According to r²SCAN, YZr2N3 (I4/mmm) has a cell volume V (12 atoms) of 153.6 Å³.
At the r2SCAN+rVV10 level, SnWO5 (Cmcm) shows a volume of the conventional unit cell (Z = 4) of 383.6 Å³.
According to r²SCAN, Nb4MoAl (P4/mmm) has a conventional cell volume of 102.9 Å³ and a number of atoms in the cell of 6.
According to r²SCAN, Lu2CN2O2 (P63/mmc) has a cell volume V of 184.6 Å³ and a number of atoms in the cell of 14.